Calculated properties

With PBEsol+DMFT, we obtain for MgCo2Si [Immm] an electronic heat capacity coefficient of 4.696 mJ/(mol K²).

Calculations on Ga2Pt4Y3 [C2/m] with r²SCAN yield a ΔE_hull of 77 meV/atom, an E_coh of 5.67 eV per atom, a total DOS at the Fermi energy of 0.49 per eV per atom, a Sommerfeld parameter γ from the bare DOS at EF of 10.35 mJ/(mol K²), a density of 10.78 g/cm³ and a heat of formation with spin-orbit effects included of -1.120 eV per atom.

With r²SCAN, we obtain for Al7Cu2Co [P4/mnc] a ΔE_hull of 10 meV/atom, an E_coh of 4.03 eV per atom, a total DOS at the Fermi energy of 0.26 per eV per atom, a Sommerfeld parameter γ from the bare DOS at EF of 6.0 mJ/(mol K²) and a density of 4.36 g/cm³.

Calculations on CuTa [Pmmn] with r²SCAN yield a ΔE_hull of 94 meV/atom, an E_coh of 5.84 eV per atom, a total DOS at the Fermi energy of 0.43 per eV per atom, a Sommerfeld parameter γ from the bare DOS at EF of 2.04 mJ/(mol K²), a density of 13.53 g/cm³ and a heat of formation with spin-orbit effects included of 0.086 eV per atom.

With r2SCAN+rVV10, we obtain for Y8Ge3AsTe3 [R-3m] a ΔE_hull of 80 meV/atom, an E_coh of 5.18 eV per atom, a total DOS at the Fermi energy of 0.28 per eV per atom, a Sommerfeld parameter γ from the bare DOS at EF of 10.1 mJ/(mol K²), a density of 5.42 g/cm³ and a heat of formation with spin-orbit effects included of -1.340 eV per atom.

With r²SCAN, we obtain for MnMgGe [P4/nmm] a constant-volume heat capacity (Cv, 50 K) of 16.2 J/(mol K), a constant-volume heat capacity (Cv, 100 K) of 44.4 J/(mol K), a constant-volume heat capacity (Cv, 200 K) of 64.5 J/(mol K), a constant-volume heat capacity (Cv, 298 K) of 69.9 J/(mol K), a constant-volume heat capacity (Cv, 600 K) of 73.5 J/(mol K) and a constant-volume heat capacity (Cv, 1000 K) of 74.4 J/(mol K).

Calculations on the (100) surface plane of WV [P4/nmm] (film thickness 9.2 Å) with PBEsol+DMFT yield an electronic heat capacity coefficient of 6.572 mJ/(mol K²).

With PBEsol with the coupling to phonons, we obtain for rock-salt TaC [Fm-3m] a Sommerfeld constant γ of 2.55 mJ/(mol K²). In experiments on it, the Sommerfeld coefficient is 3.2 mJ/(mol K²) (B1, low-temperature specific heat).

With PBEsol+DMFT, we obtain for CaNiN [P4/mmm] an electronic heat capacity coefficient of 5.064 mJ/(mol K²).

With r²SCAN, we obtain for NiGeSe [Pca21] a ΔE_hull of 22 meV/atom, an E_coh of 3.99 eV per atom, a total DOS at the Fermi energy of 0.05 per eV per atom, a Sommerfeld parameter γ from the bare DOS at EF of 0.36 mJ/(mol K²) and a density of 7.16 g/cm³.

With r²SCAN, we obtain for AlNi4Si [Pmc21] a ΔE_hull of 0.0 meV/atom, an E_coh of 5.01 eV per atom, a total DOS at the Fermi energy of 0.34 per eV per atom, a Sommerfeld parameter γ from the bare DOS at EF of 4.86 mJ/(mol K²) and a density of 7.36 g/cm³.

With r²SCAN, we obtain for YFe2Ni [R-3m] a ΔE_hull of 98 meV/atom, an E_coh of 4.61 eV per atom, a total DOS at the Fermi energy of 0.72 per eV per atom, a Sommerfeld parameter γ from the bare DOS at EF of 6.80 mJ/(mol K²) and a density of 7.00 g/cm³.

Calculations on Fe3ZrGe2 [P63/mmc] with r²SCAN yield a ΔE_hull of 38 meV/atom, an E_coh of 4.88 eV per atom, a total DOS at the Fermi energy of 0.58 per eV per atom, a Sommerfeld parameter γ from the bare DOS at EF of 8.28 mJ/(mol K²) and a density of 7.66 g/cm³.

With r²SCAN, we obtain for AuSn2:Pt,Ga (4 Pt_Au per 8 Au sites, 2 Ga_Sn per 16 Sn sites) a volume change on formation from the elements of 0.0761 %, a formation enthalpy of -0.325 eV/atom and a signed distance to the convex hull of competing phases (negative if stable) of 0.035 eV/atom.

Calculations on ThNiI [C2/m] with r2SCAN+rVV10 yield a ΔE_hull of 7 meV/atom, an E_coh of 5.11 eV per atom, a total DOS at the Fermi energy of 0.42 per eV per atom, a Sommerfeld parameter γ from the bare DOS at EF of 3.00 mJ/(mol K²), a density of 8.09 g/cm³ and a heat of formation with spin-orbit effects included of -0.876 eV per atom.

Calculations on In3Ag2NiY3 [P-62m] with r²SCAN yield a ΔE_hull of 0.0 meV/atom, an E_coh of 3.86 eV per atom, a total DOS at the Fermi energy of 0.59 per eV per atom, a Sommerfeld parameter γ from the bare DOS at EF of 12.42 mJ/(mol K²) and a density of 7.41 g/cm³.